hexagonal BaCuSb in #187 by DFT-PBEsol -> net moment per formula unit 0.00 μB
triclinic BeHF in #2 by r2SCAN+rVV10 -> net moment per formula unit 0.00 μB
monoclinic NaFe(SeO₄)₂ in #12 by r2SCAN+U -> net moment per formula unit 0.00 μB
cubic NdS in #225 by PBEsol+U (remark: other calculations of this phase find no net moment) -> net moment per formula unit 3.24 μB
cubic Sc₅Cu₁₂Al₁₂ in #217 by DFT-PBEsol -> net moment per formula unit 0.00 μB
triclinic Na₂PdCl₅ in #2 by DFT-r2SCAN -> net moment per formula unit 0.00 μB
MnNi2Si in Fm-3m by DFT-PBE -> net moment per formula unit 3.79 μB
TmFe2B2 in I4/mmm by DFT-r2SCAN (remark: 4f moments left out) -> net moment per formula unit 3.26 μB
rhombohedral Co₃NiCu₃ in #160 by DFT-PBEsol (remark: another spin order may be lower) -> net moment per formula unit 5.38 μB
rhombohedral TiGeI₆ in #148 by rev-vdW-DF2 -> net moment per formula unit 0.00 μB
monoclinic Rb₂CeO₃ in #12 by DFT-r2SCAN -> net moment per formula unit 0.00 μB
hexagonal LiYSbH in #187 by DFT-PBE -> net moment per formula unit 0.00 μB